DFT results

compound  symmetry  system  method  result
ZnNi3Sc2  P63/mmc  -  r²SCAN  formation energy -0.48 eV atom⁻¹
FeCr3  P2/m  -  r²SCAN  Bader volume averaged over Cr sites 12.0 Å3; Bader volume averaged over Fe sites 13.3 Å3
AlGeP  P3m1  temperature: 600 K  r²SCAN  κL ∥ a (within one 100 nm grain) 14 W/m·K; intragranular κ_lat along the b axis (grain size 100 nm) 14 W/m·K; lattice thermal conductivity κL of an individual 100 nm crystallite along the c axis 5.0 W/m·K
Li2FeHP2O8  P21  -  r2SCAN+U  antiferromagnetic transition temperature 25 K; TMF 34 K; asymptotic Curie temperature -36 K; bandwidth of spin-wave excitations 3.6 meV; speed of the fastest magnons 2.2 km/s; minimum magnon velocity v_min 0.93 km/s